Computed values

Formula & Space group & Functional & Result \\
\hline
wurtzite-derived Mg₂PN₃ & - & r2SCAN+rVV10 & cell volume (24 atoms) 257.5 Å³; volume per atom 10.73 Å³ \\
Heusler Pd₂ZrIn & - & vdW-DF3-opt2 & cell volume 284.0 Å³; number of atoms in the cell 16 \\
BeSnGe₂P₄ & I4̄ & MS0 & cell volume 331.0 Å³; number of formula units Z 2 \\
MgCd₄Te₅ & R3m & DFT (r2SCAN) & unit cell volume (hexagonal axes, 30 atoms) 1049 Å³ \\
K₂HgIBr₃ & P2₁ & r2SCAN+rVV10 & unit-cell volume 495.6 Å³; number of atoms in the cell 14; volume per atom 35.40 Å³ \\
YRu₂Si₂ & I4/mmm & PET-OMAD-S (machine-learned potential) & cell volume 162.3 Å³; number of atoms in the cell 10; volume per atom 16.23 Å³ \\
GaAl₃O₆ & Pc & DFT (r2SCAN) & unit cell volume 175.6 Å³; number of atoms in the cell 20 \\
Ta₃Si & Pnma & DFT (r2SCAN) & volume of the unit cell (Z = 4) 269.6 Å³ \\
HfNb₂VC₄ & I4/mmm & PET-MAD-S 1.6 (machine-learned potential) & unit cell volume (Z = 2) 175.8 Å³; volume per atom 10.99 Å³ \\
Li4HfTiO6 & C2/c & DFT (r2SCAN) & volume of the unit cell 455.0 Å³; number of formula units Z 4 \\
V8Ru3Pd & P4/mmm & DFT (PBEsol) & unit cell volume (12 atoms) 157.6 Å³ \\
RbAg2Se2 & P-3m1 & DFT (r2SCAN) & volume of the unit cell (5 atoms) 136.9 Å³; volume per atom 27.39 Å³ \\
Tl₂MnAlF₇ & Imma & PBE+U & unit cell volume 700.0 Å³; number of atoms in the cell 44; volume per atom 15.91 Å³ \\
InGa₃Al₄P₈ & R3m & HISS & unit cell volume (hexagonal axes) 997.1 Å³; number of formula units Z 3; volume per atom 20.77 Å³ \\
Mg₂Zn₂Ga & Immm & DFT (r2SCAN) & volume of the unit cell 179.0 Å³; number of formula units Z 2 \\
cubic BaF₂ & - & PET-OMAD-S (machine-learned potential) & cell volume V (12 atoms) 233.4 Å³ \\